DFT results

Cd3ZnTe2Se2 (space group No. 5) was studied in r2SCAN, where its net moment equals 0.00 μB/formula unit.

C14H8Br2N2O2Re (space group No. 2) was studied in r2SCAN+rVV10, where its net moment equals 0.00 μB/formula unit.

Within HSE06, Na2MgSiTe4 (space group No. 7) is found to have a net moment of 0.00 μB/formula unit.

Zn3TeO4Se2 (space group No. 99) was studied in r2SCAN+rVV10, where its net moment equals 0.00 μB/formula unit.

Ca7MnTaW7O32 (space group No. 1) was studied in r2SCAN+U+rVV10 (remark: the magnetic order is undecided), where its net moment equals 4.00 μB/formula unit.

Within r2SCAN+U, Ni3CoO4 (space group Pm-3m) is found to have a net moment of 0.00 μB/formula unit.

Li3LaAs2 (space group No. 164) was studied in r2SCAN, where its net moment equals 0.00 μB/formula unit.

Within PBEsol, Fe9Pt2Pd (space group No. 123) (remark: another spin order may be lower) is found to have a net moment of 25.56 μB/formula unit.

LaY2BiTa2O12 (space group No. 13) was studied in PBEsol, where its net moment equals 0.00 μB/formula unit.

Within PBE, SrRuO3 (space group I4/mcm) is found to have a net moment of 1.78 μB/formula unit.

Mn2FeB2 (space group No. 127) was studied in r2SCAN, where its net moment equals 6.05 μB/formula unit.

Hg2CdTe3 (space group No. 9) was studied in r2SCAN+rVV10, where its net moment equals 0.00 μB/formula unit.